compound; space group; system; theory; result
Cr2B; Fddd, orthorhombic; under uniaxial strain of +1.5% in the [100] direction; HSE06; "density of states N(E) averaged over approximately E_F ± 0.4 eV 0.476 states/eV per atom; E_strained − E_unstrained 3.241 meV per atom; longitudinal stress in uniaxial tension (+) or compression (−) 7.271 GPa"
CrNi14Cu; P4/mmm, tetragonal; neutral N in an interstitial position, 32 atoms/cell; r2SCAN-L; "density of states N(E) averaged over approximately E_F ± 0.4 eV 1.294 states/eV per atom; DOS spin polarization near E_F -40.60 %; net spin magnetic moment per cell 17.11 μ_B; maximum site-projected spin moment 2.142 μ_B"
Sr3LaTaAl3O12; Amm2, orthorhombic; Al-site Sn (site 2 of 2), site fraction 1/6; r2SCAN+SOC; density of states N(E) averaged over approximately E_F ± 0.4 eV 0.324 states/eV per atom
Hf4TeS; Amm2, orthorhombic; -; r2SCAN; "density of states N(E) averaged over approximately E_F ± 0.4 eV 0.382 states/eV per atom; maximum zone-centre vibrational frequency of the computational cell 314.6 cm^-1"